compound  symmetry  functional  result
MnCoS  P42/mmc  SevenNet-l3i5 (machine-learned potential)  unit cell volume 71.46 Å³; number of atoms in the cell 6
MgNi7P2  I4/mmm  r²SCAN  unit cell volume 233.6 Å³; number of formula units Z 2; volume per atom 11.68 Å³
zinc silicon nitride  P3m1  GGA-PBE  unit cell volume (Z = 1) 43.09 Å³
B2 OsAl  -  GGA-PBEsol  unit cell volume (Z = 1) 26.85 Å³